{"formula": "TiNb5Ir2(0 0 1)", "sg": "P-4m2, no. 115", "case": "outermost layer half a layer of Ti, subsurface Nb2Ir", "xc": "r²SCAN", "specific surface energy [J/m2]": 2.71}
{"formula": "B33 ZrPt(1 1 0)", "xc": "r²SCAN", "specific surface energy [J/m2]": 1.92}
{"formula": "Ga4GeS4(1 1 1)", "sg": "Pa-3, no. 205", "xc": "r²SCAN", "remark": "may be polar", "specific surface energy [J/m2]": 0.77}
{"formula": "Ba3Cu4As4", "sg": "C2/m", "case": "(011) surface", "xc": "r²SCAN", "specific surface energy [J/m2]": 0.66}